Computed values

Pt(111) deposited on W5Si3(110)
functional: r2SCAN+rVV10
work of separation: 5.28 J/m2
closest atomic contact across the interface: 2.43 Å
contact potential difference (CPD): 1.15 eV

AlGaN2(100) [wurtzite (11-20)] deposited on BiO2(100)
functional: r2SCAN+rVV10
work of separation: 1.43 J/m2
closest atomic contact across the interface: 1.86 Å
interfacial dipole: 1.48 eV

SrGd2O4(001) deposited on Sr2Ta2O7(010)
functional: r2SCAN+rVV10
work of separation: 0.851 J/m2
closest atomic contact across the interface: 2.33 Å
interfacial dipole: 0.572 eV

Na3OCl(110) deposited on ZnTe(110)
functional: r2SCAN+rVV10
work of separation: 1.04 J/m2
closest atomic contact across the interface: 1.93 Å
interfacial dipole: -4.00 eV

Cu2ZnSnSe4(100) deposited on monoclinic Al2O3(100)
functional: r2SCAN+rVV10
work of separation: 0.20 J/m2
closest atomic contact across the interface: 3.00 Å
interfacial dipole: -0.19 eV

KNdS2(0001) deposited on rhombohedral Al2O3(0001)
functional: r2SCAN+rVV10
work of separation: 0.716 J/m2
closest atomic contact across the interface: 2.49 Å
interfacial dipole: -2.29 eV

CuAu(101)/Y2O3(110) (bixbyite type) interface
functional: r2SCAN+rVV10
remark: this method failed a lab check: a work of adhesion's change between two substrates
work of separation: 1.09 J/m2
work of adhesion W_ad (at most 2γ_metal): 1.09 J/m2
Young's contact angle: 103 deg

ScSe(100) deposited on Li(100)
functional: r2SCAN+rVV10
work of separation: 0.73 J/m2
closest atomic contact across the interface: 2.38 Å
contact potential difference (CPD): -0.10 eV

TaS2(0001) deposited on VH2(110), coincidence cell 3
functional: r2SCAN+rVV10
work of separation: 1.93 J/m2
closest atomic contact across the interface: 2.35 Å
contact potential difference (CPD): 2.32 eV

hexagonal MoS2(0001) deposited on AlWO4(20-1)
functional: r2SCAN+rVV10
work of separation: 0.32 J/m2
closest atomic contact across the interface: 2.96 Å
interfacial dipole: -0.13 eV

MgBr2(0001) deposited on RbLaSe2(0001)
functional: r2SCAN+rVV10
work of separation: 0.118 J/m2
closest atomic contact across the interface: 3.33 Å
interfacial dipole: 0.200 eV

Ge2Sb2Te5(0001) deposited on GaSb(111)A
functional: r2SCAN+rVV10
work of separation: 0.466 J/m2
closest atomic contact across the interface: 2.87 Å
interfacial dipole: 0.207 eV